Formula, Symmetry, Case, Functional, Electron effective mass m* [m0]
FrCa(CO3)F, P-62m, -, r2SCAN meta-GGA, 0.50
FeLi6H8, Fm-3m, -, r2SCAN meta-GGA, 0.79
SnTa(PO4)3, R3c, -, r2SCAN meta-GGA, 2.60
CuBi5S8, C2, -, r2SCAN meta-GGA, 0.25
SnUIn2Cl8, P-1, -, r²SCAN+rVV10, 32.00
GaCuBe2Te4, I-42m, -, GGA-PBEsol, 0.33
CdBa2O3, Immm, -, mTASK, 0.47
AlAsSe4, C2/c, -, r²SCAN+rVV10, 0.73
C31H19N3, Cc, at 4.5 gigapascals, HSE06+D3(BJ), 3.47
HgErCsS3, Cmcm, -, r²SCAN+rVV10, 0.39
Ca2O2H2BrCl, P3m1, -, r2SCAN meta-GGA, 0.42
InBiSe3, R3m, -, r²SCAN+rVV10, 0.30